{"formula": "Zr6PtP2", "sg": "P-62m", "xc": "r²SCAN", "convex hull distance ΔE_hull [meV per atom]": 72, "cohesive energy [eV per atom]": 6.19, "N(EF) [per eV per atom]": 0.64, "unenhanced Sommerfeld coefficient γ [mJ/(mol K²)]": 13.59, "theoretical density [g cm⁻³]": 7.64, "spin-orbit-corrected formation energy per atom [eV per atom]": -1.018}
{"formula": "LaZrZn4", "sg": "P6/mmm", "xc": "r²SCAN", "convex hull distance ΔE_hull [meV per atom]": 6, "cohesive energy [eV per atom]": 2.97, "N(EF) [per eV per atom]": 0.57, "unenhanced Sommerfeld coefficient γ [mJ/(mol K²)]": 7.98, "theoretical density [g cm⁻³]": 6.75}
{"formula": "Ti5GaTe2", "sg": "I4/mcm", "xc": "r²SCAN", "convex hull distance ΔE_hull [meV per atom]": 20, "cohesive energy [eV per atom]": 4.45, "N(EF) [per eV per atom]": 0.85, "unenhanced Sommerfeld coefficient γ [mJ/(mol K²)]": 16.00, "theoretical density [g cm⁻³]": 6.69, "spin-orbit-corrected formation energy per atom [eV per atom]": -0.590}
{"formula": "Co3Fe2Ge", "sg": "P-3m1", "xc": "r²SCAN", "convex hull distance ΔE_hull [meV per atom]": 5, "cohesive energy [eV per atom]": 4.77, "N(EF) [per eV per atom]": 0.17, "unenhanced Sommerfeld coefficient γ [mJ/(mol K²)]": 2.40, "theoretical density [g cm⁻³]": 8.62}
{"formula": "ZnCo4Hf5", "sg": "P4/mmm", "xc": "r²SCAN", "convex hull distance ΔE_hull [meV per atom]": 10, "cohesive energy [eV per atom]": 5.59, "N(EF) [per eV per atom]": 0.40, "unenhanced Sommerfeld coefficient γ [mJ/(mol K²)]": 9.3, "theoretical density [g cm⁻³]": 12.17, "spin-orbit-corrected formation energy per atom [eV per atom]": -0.376}
{"formula": "Au4ZrSc5", "sg": "P4/mmm", "xc": "r²SCAN", "convex hull distance ΔE_hull [meV per atom]": 60, "cohesive energy [eV per atom]": 4.63, "N(EF) [per eV per atom]": 0.75, "unenhanced Sommerfeld coefficient γ [mJ/(mol K²)]": 17.6, "theoretical density [g cm⁻³]": 9.05, "spin-orbit-corrected formation energy per atom [eV per atom]": -0.705}
{"formula": "BaPd3Ge", "sg": "Imma", "xc": "r²SCAN", "convex hull distance ΔE_hull [meV per atom]": 28, "cohesive energy [eV per atom]": 4.30, "N(EF) [per eV per atom]": 0.43, "unenhanced Sommerfeld coefficient γ [mJ/(mol K²)]": 5.10, "theoretical density [g cm⁻³]": 8.07}
{"formula": "In2Zn2Sr3", "sg": "C2/m", "xc": "r²SCAN", "convex hull distance ΔE_hull [meV per atom]": 31, "cohesive energy [eV per atom]": 2.27, "N(EF) [per eV per atom]": 0.61, "unenhanced Sommerfeld coefficient γ [mJ/(mol K²)]": 10.01, "theoretical density [g cm⁻³]": 4.76}
{"formula": "Bi2Ba3O7", "sg": "I4/mmm", "xc": "r²SCAN", "convex hull distance ΔE_hull [meV per atom]": 21, "cohesive energy [eV per atom]": 4.67, "N(EF) [per eV per atom]": 0.15, "unenhanced Sommerfeld coefficient γ [mJ/(mol K²)]": 4.1, "theoretical density [g cm⁻³]": 7.37, "spin-orbit-corrected formation energy per atom [eV per atom]": -2.043}
{"formula": "SrPd2InSn", "sg": "P21/m", "xc": "r²SCAN", "convex hull distance ΔE_hull [meV per atom]": 0.0, "cohesive energy [eV per atom]": 3.86, "N(EF) [per eV per atom]": 0.55, "unenhanced Sommerfeld coefficient γ [mJ/(mol K²)]": 6.55, "theoretical density [g cm⁻³]": 7.59, "spin-orbit-corrected formation energy per atom [eV per atom]": -0.730}
{"formula": "Ga7Co2Ca3", "sg": "Cmmm", "xc": "r²SCAN", "convex hull distance ΔE_hull [meV per atom]": 142, "cohesive energy [eV per atom]": 3.31, "N(EF) [per eV per atom]": 0.35, "unenhanced Sommerfeld coefficient γ [mJ/(mol K²)]": 9.7, "theoretical density [g cm⁻³]": 5.26}
{"formula": "Mn2CoKBr8", "sg": "P2/m", "xc": "r²SCAN+U+rVV10", "convex hull distance ΔE_hull [meV per atom]": 94, "N(EF) [per eV per atom]": 0.39, "unenhanced Sommerfeld coefficient γ [mJ/(mol K²)]": 11.0, "theoretical density [g cm⁻³]": 4.22}